DFT results

| Formula | Symmetry | Case | Functional | Remark | Surface energy per unit area [J/m2] |
|---|---|---|---|---|---|
| Se1 Te3 | #12 | (20-3) facet | r2SCAN+rVV10 | - | 0.28 |
| As1 In1 Te3 | #160 | (11-20) facet | r2SCAN+rVV10 | - | 0.40 |
| Hg1 Mg1 P4 Sn2 | #82 | (001) facet | r2SCAN+rVV10 | may be polar | 0.87 |
| CuAl2-type FeSn2 | - | (110) facet | DFT-r2SCAN | - | 0.78 |
| Au1 La1 | #63 | (010) facet, top layer La, then Au | DFT-r2SCAN | - | 0.78 |
| Al13 Ti4 Zr3 | #123 | (115) facet | DFT-r2SCAN | - | 1.39 |
| H4 Li1 Pd3 | #55 | (201) facet | DFT-r2SCAN | - | 0.76 |
| Ac2B15 | R-3m | (20-25) surface | DFT-r2SCAN | - | 1.87 |
| Ga5 La3 O12 | #6 | (12-1) facet | DFT-r2SCAN | - | 1.05 |
| C3H12NNaO8P2 | #2 | (001) facet, top layer H, then O (out of HO), H (out of HO), HO and 2 H | r2SCAN+rVV10 | - | 0.26 |
| C1 Ga3 Ta2 Zr3 | #63 | (110) facet | DFT-r2SCAN | - | 1.84 |
| N1 Sn3 Zr5 | #193 | (10-11) facet, top layer a half layer of ZrSn, then ZrSn and Zr | DFT-r2SCAN | - | 1.64 |